{"formula": "Ta2SiB2", "sg": "Pmmn", "xc": "r²SCAN", "unit cell volume (10 atoms) [Å³]": 114.5}
{"formula": "tetragonal Zr3Ge2", "sg": "P4/mbm", "xc": "r²SCAN", "unit cell volume (Z = 2) [Å³]": 194.9}
{"formula": "monoclinic BaSn5Te6", "sg": "C2/m", "xc": "GGA-PBEsol", "volume of the unit cell (Z = 2) [Å³]": 793.0, "volume per atom [Å³]": 33.04}
{"formula": "PdIBr", "sg": "P21", "xc": "HSE06+D3", "unit cell volume [Å³]": 164.6, "number of atoms in the cell": 6}
{"formula": "tetragonal Rb2SiH5F", "sg": "I4mm", "xc": "PET-MAD-S 1.6+D3(BJ) (machine-learned potential)", "volume of the conventional unit cell [Å³]": 268.3, "number of atoms in the cell": 18}
{"formula": "cubic Fe5CoGa2", "sg": "Pn-3m", "xc": "r²SCAN", "unit-cell volume [Å³]": 191.8, "number of atoms in the cell": 16}
{"formula": "orthorhombic Sc2TiN3", "sg": "Cmmm", "xc": "r²SCAN", "volume of the conventional unit cell (Z = 4) [Å³]": 255.7, "volume per atom [Å³]": 10.65}
{"formula": "15R-silicon carbide", "xc": "DFT-LDA", "volume of the unit cell (hexagonal axes, Z = 15) [Å³]": 311.7}
{"formula": "rhombohedral Hf3TiS8", "sg": "R-3m", "xc": "MACE-MPA-0 (machine-learned potential)", "unit cell volume (hexagonal axes, 36 atoms) [Å³]": 811.4, "volume per atom [Å³]": 22.54}
{"formula": "tetragonal BaNb5O8", "sg": "P4/m", "xc": "PET-OMAD-S (machine-learned potential)", "cell volume V (Z = 1) [Å³]": 178.1}
{"formula": "PtBi2", "sg": "C2/m", "xc": "GGA-PBEsol", "cell volume V [Å³]": 301.9, "number of atoms in the cell": 12}
{"formula": "monoclinic ZrNbVGe6", "sg": "P2", "xc": "SG4", "conventional cell volume (Z = 1) [Å³]": 142.8}